Calculated properties

According to r²SCAN, the Co-Ni-Pt compound Co4Ni4Pt (I4/mmm) has a modulus of rigidity (G) of 101 GPa and a tensile modulus of 264 GPa.
According to r²SCAN, calcium lanthanum silver germanide (Ca2LaAg2Ge2) (R-3m) has a modulus of rigidity (G) of 35.3 GPa, a tensile modulus of 85.3 GPa, a Poisson ratio (ν) of 0.21, a density of 5.63 g/cm^3, a bulk modulus (K) of 42.1 GPa and a universal elastic anisotropy (AU) of 0.92.
At the r²SCAN level, GdPtSbO6 (P312) shows a modulus of rigidity (G) of 68.0 GPa, a tensile modulus of 179 GPa, a Poisson ratio (ν) of 0.32, a density of 8.05 g/cm^3, a bulk modulus (K) of 154 GPa and a universal elastic anisotropy (AU) of 0.48.
At the r²SCAN level, DyNiRh (Imma) shows a modulus of rigidity (G) of 52 GPa and a tensile modulus of 140 GPa.
At the r2SCAN+U level, magnesium manganese vanadium oxide (Mg9Mn6V5O20) (I-4m2) shows a modulus of rigidity (G) of 102 GPa and a tensile modulus of 254 GPa.
At the r²SCAN level, CuP4N7 (Pmn2_1) shows a modulus of rigidity (G) of 92.5 GPa, a tensile modulus of 227 GPa, a Poisson ratio (ν) of 0.22, a density of 3.40 g/cm^3, a bulk modulus (K) of 135 GPa and a universal elastic anisotropy (AU) of 0.38.
According to r²SCAN, the Ba-Mg-Ga-Al compound BaMgGaAl2 (Imm2) has a modulus of rigidity (G) of 38.5 GPa, a tensile modulus of 91.5 GPa, a Poisson ratio (ν) of 0.19, a density of 3.87 g/cm^3, a bulk modulus (K) of 48.9 GPa and a universal elastic anisotropy (AU) of 0.30.
According to r²SCAN, manganese gallium germanide (Mn2GaGe) (P4/mmm) has a modulus of rigidity (G) of 28 GPa and a tensile modulus of 76 GPa.
At the r²SCAN level, Sc2BiSe (R-3m) shows a modulus of rigidity (G) of 44.5 GPa, a tensile modulus of 111 GPa, a Poisson ratio (ν) of 0.25, a density of 6.66 g/cm^3, a bulk modulus (K) of 73.3 GPa and a universal elastic anisotropy (AU) of 0.78.
According to r2SCAN+U, Ba5Y8Mn4O21 (I4/m) has a modulus of rigidity (G) of 60.6 GPa, a tensile modulus of 156 GPa, a Poisson ratio (ν) of 0.29, a density of 5.86 g/cm^3, a bulk modulus (K) of 123 GPa and a universal elastic anisotropy (AU) of 0.42.
According to r2SCAN+U, Sr2CoO2Cl2 (I4/mmm) has a modulus of rigidity (G) of 39.1 GPa, a tensile modulus of 97.8 GPa, a Poisson ratio (ν) of 0.25, a density of 4.47 g/cm^3, a bulk modulus (K) of 58.2 GPa and a universal elastic anisotropy (AU) of 1.0.
According to r2SCAN+rVV10, C16H16CdN6O8 (P-1) has a modulus of rigidity (G) of 10.4 GPa, a tensile modulus of 27.7 GPa, a Poisson ratio (ν) of 0.33, a density of 2.07 g/cm^3, a bulk modulus (K) of 20.6 GPa and a universal elastic anisotropy (AU) of 5.9.
At the r²SCAN level, Y2CO (R-3m) shows a modulus of rigidity (G) of 99.2 GPa, a tensile modulus of 240 GPa, a Poisson ratio (ν) of 0.21, a density of 5.57 g/cm^3, a bulk modulus (K) of 138 GPa and a universal elastic anisotropy (AU) of 0.06.
At the r2SCAN+rVV10 level, Cu2MgSiTe4 (I-42m) shows a modulus of rigidity (G) of 22.5 GPa, a tensile modulus of 59.3 GPa, a Poisson ratio (ν) of 0.32, a density of 5.23 g/cm^3, a bulk modulus (K) of 55.0 GPa and a universal elastic anisotropy (AU) of 0.79.
At the r²SCAN level, gadolinium cobalt silicide (GdCo9Si2) (I4_1/amd) shows a modulus of rigidity (G) of 62.8 GPa, a tensile modulus of 167 GPa, a Poisson ratio (ν) of 0.33, a density of 8.39 g/cm^3, a bulk modulus (K) of 153 GPa and a universal elastic anisotropy (AU) of 0.36.
At the r²SCAN level, samarium nitride (Fm-3m) shows a modulus of rigidity (G) of 114 GPa and a tensile modulus of 275 GPa.
According to r2SCAN+U, strontium manganese vanadium oxide (Sr3Mn2VO9) (P2/c) has a modulus of rigidity (G) of 86.9 GPa, a tensile modulus of 220 GPa, a Poisson ratio (ν) of 0.26, a density of 5.50 g/cm^3, a bulk modulus (K) of 153 GPa and a universal elastic anisotropy (AU) of 0.86.
At the r²SCAN level, gadolinium cobalt germanide (Gd3Co4Ge4) (Immm) shows a modulus of rigidity (G) of 73 GPa and a tensile modulus of 177 GPa.
At the GGA-PBEsol level, the Sr-Ga-Sn compound SrGaSn (P6_3/mmc) shows a modulus of rigidity (G) of 29 GPa and a tensile modulus of 71 GPa.
At the r2SCAN+U level, Na6Mn3Si2O10 (P1) shows a modulus of rigidity (G) of 23 GPa and a tensile modulus of 61 GPa.
At the r2SCAN+U level, Fe9Ga7O24 (P1) shows a modulus of rigidity (G) of 75 GPa and a tensile modulus of 199 GPa.
At the r²SCAN level, actinium dihydride (Fm-3m) shows a modulus of rigidity (G) of 32.9 GPa, a tensile modulus of 82.7 GPa, a Poisson ratio (ν) of 0.26, a density of 7.34 g/cm^3, a bulk modulus (K) of 56.5 GPa and a universal elastic anisotropy (AU) of 1.1. Measurements on it find a density of 8.35 g/cm³ (fcc).
According to r²SCAN, MnAu4Zn3 (I4/mmm) has a modulus of rigidity (G) of 24.2 GPa, a tensile modulus of 68.3 GPa, a Poisson ratio (ν) of 0.41, a density of 13.6 g/cm^3, a bulk modulus (K) of 131 GPa and a universal elastic anisotropy (AU) of 9.1.
According to r²SCAN, Tm3Pt2Ga9 (Immm) has a modulus of rigidity (G) of 58.6 GPa, a tensile modulus of 148 GPa, a Poisson ratio (ν) of 0.26, a density of 10.1 g/cm^3, a bulk modulus (K) of 101 GPa and a universal elastic anisotropy (AU) of 0.53.
According to r²SCAN, nickel indium germanide (Ni9InGe2) (P4/mmm) has a modulus of rigidity (G) of 86.8 GPa, a tensile modulus of 227 GPa, a Poisson ratio (ν) of 0.31, a density of 9.44 g/cm^3, a bulk modulus (K) of 198 GPa and a universal elastic anisotropy (AU) of 0.42.
At the r2SCAN+rVV10 level, C14H11LiO4 (P-1) shows a modulus of rigidity (G) of 4.5 GPa, a tensile modulus of 12.0 GPa, a Poisson ratio (ν) of 0.34, a density of 1.45 g/cm^3, a bulk modulus (K) of 11.3 GPa and a universal elastic anisotropy (AU) of 10.
According to r²SCAN, the La-Y-Ga compound La2YGa4 (Immm) has a modulus of rigidity (G) of 35.9 GPa, a tensile modulus of 89.0 GPa, a Poisson ratio (ν) of 0.24, a density of 6.11 g/cm^3, a bulk modulus (K) of 56.3 GPa and a universal elastic anisotropy (AU) of 0.23.
According to r²SCAN, nickel rhodium indium carbide (NiRh2InC) (P4/mmm) has a modulus of rigidity (G) of 63.6 GPa, a tensile modulus of 174 GPa, a Poisson ratio (ν) of 0.37, a density of 10.1 g/cm^3, a bulk modulus (K) of 222 GPa and a universal elastic anisotropy (AU) of 0.81.
At the r²SCAN level, nickel rhodium selenide (NiRhSe6) (P-1) shows a modulus of rigidity (G) of 27.0 GPa, a tensile modulus of 64.7 GPa, a Poisson ratio (ν) of 0.20, a density of 5.73 g/cm^3, a bulk modulus (K) of 22.5 GPa and a universal elastic anisotropy (AU) of 6.5.
At the r2SCAN+rVV10 level, CaLaPTe (R3m) shows a modulus of rigidity (G) of 34.6 GPa, a tensile modulus of 86.0 GPa, a Poisson ratio (ν) of 0.24, a density of 4.71 g/cm^3, a bulk modulus (K) of 55.5 GPa and a universal elastic anisotropy (AU) of 0.48.
At the r2SCAN+rVV10 level, C6H3KN2O4 (Cc) shows a modulus of rigidity (G) of 12.2 GPa, a tensile modulus of 32.4 GPa, a Poisson ratio (ν) of 0.33, a density of 1.92 g/cm^3, a bulk modulus (K) of 21.0 GPa and a universal elastic anisotropy (AU) of 33.
At the r²SCAN level, Pb2In2S5 (C2/m) shows a modulus of rigidity (G) of 18 GPa and a tensile modulus of 46 GPa.